When Ti4WMn5 (P4/mmm) is calculated with PET-OMat-S (machine-learned potential), the conventional cell volume is 133.1 Å³ and the number of formula units Z is 1.
We ran GGA-PBE on 8H-SiC (P63mc) and found that its conventional cell volume is 168.8 Å³, its number of formula units Z is 8 and its volume per atom is 10.55 Å³.
When Ni3Cu2Co2 (C2/m) is calculated with MACE-MPA-0 (machine-learned potential), the conventional cell volume is 156.7 Å³, the number of atoms in the cell is 14 and the volume per atom is 11.19 Å³.
We ran r²SCAN on TiTaN2 (Cm) and found that its conventional cell volume is 430.4 Å³ and its number of atoms in the cell is 40.
When TlAcMnSe3 (P2_1/m) is calculated with r2SCAN+rVV10, the conventional cell volume is 384.8 Å³ and the number of atoms in the cell is 12.
When TlPbF3 (R3c) is calculated with r²SCAN, the conventional cell volume (hexagonal axes) is 593.7 Å³ and the number of formula units Z is 6.
We ran MACE-MPA-0 (machine-learned potential) on Te-I (remark: doubtful: it relaxed to a cell whose proportions differ from the given one's by over 8%) and found that its conventional cell volume (3 atoms) is 97.85 Å³.
We ran r²SCAN on TlC4N3 (P-1) and found that its conventional cell volume (16 atoms) is 302.7 Å³.
We ran PW91 on 413 MAX phase Ti4AlN3 and found that its conventional cell volume is 183.6 Å³ and its number of formula units Z is 2.
When TiMoSi4 (F222) is calculated with LDA, the conventional cell volume is 318.6 Å³ and the number of atoms in the cell is 24.
When IrPt6Ag (P4/mmm) is calculated with r²SCAN, the conventional cell volume (8 atoms) is 122.6 Å³.
When Sr(PF6)2 (P-4m2) is calculated with r2SCAN+rVV10, the conventional cell volume (Z = 1) is 204.1 Å³.
We ran MACE-MPA-0 (machine-learned potential) on WMoGe2Si2 (P4mm) and found that its conventional cell volume is 86.67 Å³, its number of formula units Z is 1 and its volume per atom is 14.44 Å³.
When InGa3As3P (Amm2) is calculated with GFN1-xTB (tight binding), the conventional cell volume is 383.7 Å³ and the number of atoms in the cell is 16.
We ran r²SCAN on MgMnPd2 (P4/mmm) and found that its conventional cell volume is 61.24 Å³ and its number of atoms in the cell is 4.
We ran r²SCAN on BaO (Amm2) and found that its conventional cell volume is 342.6 Å³ and its number of atoms in the cell is 12.
When MoRu6 (C2/m) is calculated with GGA-PBEsol, the conventional cell volume (Z = 2) is 190.8 Å³ and the volume per atom is 13.63 Å³.
We ran HSE on NaTl2AlF6 (Fm-3m) and found that its conventional cell volume (Z = 4) is 596.1 Å³.
When Rh4Ga13 (C2/m) is calculated with r²SCAN, the conventional cell volume is 1613 Å³, the number of atoms in the cell is 102 and the volume per atom is 15.81 Å³.
When NiVF6 (R-3) is calculated with r2SCAN+rVV10, the conventional cell volume (hexagonal axes) is 271.9 Å³ and the number of formula units Z is 3.
We ran rVV10 on Zn4Se2STe (Pm) and found that its conventional cell volume is 189.4 Å³ and its number of formula units Z is 1.
We ran r²SCAN on Y3IrGa3 (C2/m) and found that its conventional cell volume is 613.5 Å³ and its number of formula units Z is 4.
We ran r²SCAN on Ni2PtAl (I-4m2) and found that its conventional cell volume (8 atoms) is 99.20 Å³.
We ran r²SCAN on La4RuCuI2 (R-3m) and found that its conventional cell volume (hexagonal axes) is 772.6 Å³ and its number of formula units Z is 3.